DFT results

B2 CoAl [Pm-3m] by GGA-PBEsol (remark: doubtful) => mean Fermi velocity 2.944 10⁵ m/s